DFT results

[r²SCAN] Rh4ThB4 (#137): Fermi-level DOS projected onto Th 6d orbitals (per eV per Th atom) = 0.37, Fermi-level DOS projected onto Th 5f orbitals (per eV per Th atom) = 0.12, Fermi-level DOS projected onto Rh 4d orbitals (per eV per Rh atom) = 0.40, Fermi-level DOS projected onto B 2p orbitals (per eV per B atom) = 0.20
[r²SCAN] Ni2MgSi (#194): Re εr at 633 nm wavelength = -7.0, imaginary part of the dielectric constant at a wavelength of 633 nm = 18
[r2SCAN+rVV10] Nb2AlC (0001) on top of GaP (110) (remark: this method failed a lab check: work of separation): work of separation (WoS) = 3.45 J/m²
[r2SCAN + SOC] strontium hexafluorosilicate (#148): r²SCAN bandgap including SOC = 8.49 eV
[r²SCAN] ScRu6Ga5 (Cmmm): total magnetic moment per atom = 0.13 Bohr magnetons per atom
[r²SCAN] Na2Ba2B10O19H2 (#5), at a temperature of 600 K: median free path of the heat carriers = 7.2 nm, median group velocity vg of the heat carriers = 3.1 km s⁻¹, thermal-conductivity-weighted median phonon lifetime = 2.2 ps
[r2SCAN+rVV10 with HSE06 band edges] hexagonal GaN (10-10)/monoclinic BiVO4 (11-1): valence band offset Ev(GaN) − Ev(BiVO4) = 0.539 eV, conduction band offset Ec(GaN) − Ec(BiVO4) = 0.600 eV
[r²SCAN] GaB4As3PSb (#1), under uniaxial strain of -0.8% in the [100] direction: softest optical mode frequency at q = 0 (negative if unstable) = 150.6 cm^-1, ε∞ (isotropic average) = 10.51, orientationally averaged refractive index in the long-wavelength limit = 3.242
[r²SCAN] Cd2Ba (#74): modulus of rigidity = 7.0 GPa, modulus of elasticity in tension = 19.4 GPa, Poisson's ratio (μ) = 0.39, D_calc = 6.29 g/cm³, inverse volume compressibility = 29.8 GPa, elastic anisotropy index Aᵁ = 2.2
[r²SCAN] ScNiIn (P-62m): reflectivity for light of wavelength 450 nm = 51 %, reflectivity for light of wavelength 550 nm = 54 %, reflectivity for light of wavelength 633 nm = 56 %, reflectivity for light of wavelength 650 nm = 55 %
[r²SCAN] AlLiNa2P2 (#64): me* along a = 0.54 m0, c-axis electron effective mass = 0.57 m0, me*[010] = 0.88 m0
[HSE06+D3(BJ)] C5H5BrClN (Pca21) (remark: doubtful): harmonic mean of the directional hole effective masses = 4.645 m0
[HSE06] HfSiO4 (I41/amd), La on Hf's site next to interstitial H (remark: shallow levels aren't counted): maximum stable defect charge q = 2 e, lowest stable q = -2 e
[r2SCAN+rVV10] HfTe2 (0001) on top of rhombohedral Al2O3 (01-12), coincidence cell 2: shortest interatomic distance across the interface = 3.06 angstrom, interfacial dipole = -0.273 eV
[r2SCAN+rVV10] Cs3SmEr2S6 (C2/m): cell volume per atom = 28.6 Å3/atom
[DD-r2SCANH] Al3In2Sc3N8 (#156), neutral In vacancy (V_In) (site 1 of 2), supercell of 48 atoms: calculated gap between the highest occupied and lowest unoccupied levels = 1.032 eV, net spin magnetization integrated over the cell = 3 Bohr magnetons, highest spin moment of any atom = 0.786 Bohr magnetons
[band alignment in G0W0 (on r2SCAN's bands)] (1 0 1)-oriented BeNa2I4 surface (#121): G0W0 ionization potential of the most stable surface = 8.50 eV, depth of the G0W0 conduction band minimum below the vacuum level at the most stable surface = 2.01 eV
[LDA] Ga4Te3Se (#156), at 6 GPa: softest optical mode frequency at q = 0 (negative if unstable) = 33.92 cm^-1
[r2SCAN + SOC] zinc hexafluoroantimonate (#2), n-type conduction: Seebeck coefficient (1e+18 cm⁻³ doping, 300 K) = -443 uV/K, Seebeck coefficient (1e+19 cm⁻³ doping, 300 K) = -250 uV/K, Seebeck coefficient (1e+20 cm⁻³ doping, 300 K) = -90 uV/K, Seebeck coefficient (1e+21 cm⁻³ doping, 300 K) = -19 uV/K
[r2SCAN on a learned potential's paths] PdMg6O8 (#225), Mg_i diffusion, ion charge: 2, path: the easiest: migration barrier Em = 2.39 eV
[r²SCAN] AuCu9Pd2 (#123): Cu–Cu nearest-neighbor distance = 2.59 angstrom, shortest Pd–Cu distance = 2.59 angstrom, shortest Cu–Au distance = 2.61 angstrom
[PET-OMat-S (machine-learned potential)] TiCoP (F-43m): ΔEf = -1.02 eV atom⁻¹
[r2SCAN+rVV10] bismuth antimonide (#166): hyperbolic window width ΔE = 0.00 eV, C* = 3, CIE L* = 90, CIELAB a* = -3, b* value = -2, minimum principal-axis plasma energy ħω_p,min = 2.02 eV
[r²SCAN] ZnNaKO2 (#15): Frohlich constant for electrons = 3.09, polaron binding energy E_pol (electron) = 116 meV, electron polaron effective mass = 0.71 m0, Frohlich coupling strength for holes = 8.90, mean LO phonon frequency ωLO = 36 meV